[PBEsol] FeRhPd2 in P4/mmm, spiral order, spins rotating in 120° steps (remark: doubtful): energy relative to the parallel start = 49.63 meV per Fe atom